With PBE0, we obtain for Na2SiO3 (space group Cmc21) a conventional cell volume (Z = 4) of 308.6 Å³.